Within r2SCAN+rVV10 with HSE06 band edges, an O interstitial in TmOI (thulium oxyiodide) [No. 129] (remark: further charges may be stable; 4f levels left out) is found to have a transition level above valence band (-1/-2) of 2.90 eV and a transition level below conduction band (-1/-2) of 1.37 eV.
Within HSE06, a H interstitial defect in ordered BeTe<sub>0.75</sub>Se<sub>0.25</sub> [No. 115] is found to have a transition level above valence band (+1/-1) of 0.95 eV and a transition level below conduction band (+1/-1) of 1.67 eV.
Within HSE06, a Si dopant on a W site in tungstenite (tungsten disulphide) [No. 194] is found to have a transition level above valence band (0/-1) of 0.26 eV, a transition level below conduction band (0/-1) of 1.32 eV, a transition level above valence band (-1/-2) of 0.93 eV and a transition level below conduction band (-1/-2) of 0.66 eV.
A F dopant on a S site in Rb<sub>2</sub>Ag<sub>4</sub>S<sub>3</sub> [No. 12] (site 4i at 0.36 0 0.46) was studied in r2SCAN with HSE06 band edges (remark: further charges may be stable), where its transition level above valence band (+1/-1) equals 0.83 eV and its transition level below conduction band (+1/-1) equals 0.11 eV.
A zinc–oxygen divacancy in InGaZnO<sub>4</sub> (IGZO) [No. 10] (an ordered alloy) was studied in HSE06 (remark: at or just beyond a band edge in HSE06), where its transition level above valence band (0/-2) equals 3.18 eV and its transition level below conduction band (0/-2) equals -0.19 eV.
Within HSE06, Ge on Al's site in amorphous Al2O3 (mean over sites) (remark: this method failed its lab check; a learned potential made the glass) is found to have a transition level above valence band (+1/0) of 3.85 eV, a transition level below conduction band (+1/0) of 1.61 eV, a transition level above valence band (0/-1) of 3.03 eV, a transition level below conduction band (0/-1) of 2.43 eV, a transition level above valence band (+1/-1) of 3.44 eV and a transition level below conduction band (+1/-1) of 2.02 eV.
Within DD-RSH-CAM, a Pb dopant on a Bi site in NdBi<sub>2</sub>O<sub>4</sub>Br [No. 123] (remark: 4f levels left out) is found to have a transition level above valence band (+1/0) of 0.61 eV, a transition level below conduction band (+1/0) of 2.07 eV, a transition level above valence band (0/-1) of 0.79 eV and a transition level below conduction band (0/-1) of 1.89 eV.
Within HSE06, a Nb vacancy in KNbS<sub>2</sub> [No. 194] (remark: further charges may be stable) is found to have a transition level above valence band (0/-1) of 0.23 eV, a transition level below conduction band (0/-1) of 1.06 eV, a transition level above valence band (-1/-2) of 0.90 eV and a transition level below conduction band (-1/-2) of 0.38 eV.
A F dopant on an O site in Ca<sub>2</sub>LaNbO<sub>6</sub> [No. 7] (site 2a at 0.97 0.47 0.81) was studied in r2SCAN with HSE06 band edges (remark: further charges may be stable), where its transition level above valence band (+1/0) equals 4.22 eV.
An O dopant on a Se site in RuPSe [No. 14] was studied in r2SCAN with HSE06 band edges (remark: further charges may be stable), where its transition level above valence band (+2/0) equals 0.28 eV, its transition level below conduction band (+2/0) equals 0.54 eV, its transition level above valence band (0/-1) equals 0.51 eV, its transition level below conduction band (0/-1) equals 0.31 eV, its transition level above valence band (-1/-2) equals 0.74 eV and its transition level below conduction band (-1/-2) equals 0.08 eV.
Within HSE06, O on Bi's site in Sr4BiI5 [C2/m] is found to have a transition level above valence band (+1/0) of 0.88 eV, a transition level below conduction band (+1/0) of 1.10 eV, a transition level above valence band (0/-1) of 1.81 eV and a transition level below conduction band (0/-1) of 0.17 eV.
Within HSE06, a Mn dopant on a Mo site in DyMoO<sub>4</sub>Cl [No. 12] (remark: further charges may be stable; 4f levels left out) is found to have a transition level above valence band (+1/0) of 0.21 eV, a transition level below conduction band (+1/0) of 3.59 eV, a transition level above valence band (0/-1) of 1.13 eV, a transition level below conduction band (0/-1) of 2.67 eV, a transition level above valence band (-1/-2) of 2.95 eV and a transition level below conduction band (-1/-2) of 0.85 eV.
Within DD-RSH-CAM, an Y dopant on a Cd site in cubic cadmium(II) sulfide [No. 216] (remark: further charges may be stable) is found to have a transition level above valence band (+1/0) of 2.66 eV and a transition level below conduction band (+1/0) of 0.03 eV.
P on Se's site in CsAsSe2 [Pbca] (site 8c at 0.02 0.63 0.72) was studied in r2SCAN+rVV10 with HSE06 band edges (remark: further charges may be stable), where its transition level above valence band (0/-1) equals 0.94 eV and its transition level below conduction band (0/-1) equals 1.06 eV.
A H interstitial defect in tetragonal zinc orthotitanate was studied in DD-RSH-CAM, where its transition level above valence band (+1/0) equals 4.38 eV and its transition level above valence band (0/-1) equals 5.54 eV.
Within r2SCAN+rVV10 with HSE06 band edges, a S antisite on the As site in As<sub>2</sub>Se<sub>2</sub>S [No. 12] (site 4i at 0.11 0 0.42) (remark: further charges may be stable) is found to have a transition level above valence band (+1/-1) of 0.23 eV, a transition level below conduction band (+1/-1) of 0.88 eV, a transition level above valence band (-1/-3) of 0.73 eV and a transition level below conduction band (-1/-3) of 0.38 eV.
Within HSE06, a Sc vacancy in cubic scandium(III) oxide [No. 206] (site 8a at 0 0 0) (remark: further charges may be stable) is found to have a transition level above valence band (0/-2) of 1.50 eV, a transition level below conduction band (0/-2) of 4.22 eV, a transition level above valence band (-2/-3) of 1.53 eV and a transition level below conduction band (-2/-3) of 4.19 eV.
Within DD-RSH-CAM, a N dopant on a C site in 8H-silicon carbide [No. 186] (site 2b at 1/3 2/3 0.84) (remark: further charges may be stable) is found to have a transition level above valence band (+1/0) of 2.83 eV and a transition level below conduction band (+1/0) of 0.05 eV. Experiment gives SiC (4H, P63mc) a defect level below the conduction band of 100 meV (for N, donor, deeper level (ED2)) and a defect level below the conduction band of 55 meV (for N, donor).
A Te vacancy in marcasite iron ditelluride was studied in r2SCAN with HSE06 band edges (remark: further charges may be stable), where its transition level above valence band (-1/-2) equals 0.65 eV, its transition level below conduction band (-1/-2) equals 0.44 eV, its transition level above valence band (-2/-3) equals 0.69 eV and its transition level below conduction band (-2/-3) equals 0.40 eV.
Within r2SCAN with HSE06 band edges, Sn vacancy in rutile SnO2 [P42/mnm] is found to have a transition level above valence band (-3/-4) of 2.66 eV and a transition level below conduction band (-3/-4) of 0.18 eV.
Within r2SCAN with HSE06 band edges, a H interstitial defect in ZnAs<sub>2</sub> (zinc diarsenide) [No. 96] is found to have a transition level above valence band (+1/-1) of 1.09 eV and a transition level below conduction band (+1/-1) of 0.64 eV.
Within HSE06, a F dopant on an O site in VO(PO<sub>4</sub>) (vanadium oxyphosphate) [No. 85] (site 8g at 0.05 0.73 0.78) (remark: further charges may be stable) is found to have a transition level above valence band (+1/0) of 1.92 eV and a transition level below conduction band (+1/0) of 1.18 eV.
Within r2SCAN with HSE06 band edges, a N dopant on a S site in Cd<sub>3</sub>BeS<sub>4</sub> [No. 215] (remark: further charges may be stable) is found to have a transition level above valence band (+3/+2) of 0.38 eV, a transition level below conduction band (+3/+2) of 2.37 eV, a transition level above valence band (+2/0) of 0.56 eV, a transition level below conduction band (+2/0) of 2.20 eV, a transition level above valence band (0/-1) of 0.76 eV and a transition level below conduction band (0/-1) of 1.99 eV.
Ge on Ga's site next to Mg on Ga's site in β-Ga2O3 [C2/m] was studied in PBE0, where its transition level above valence band (+1/0) equals 0.85 eV.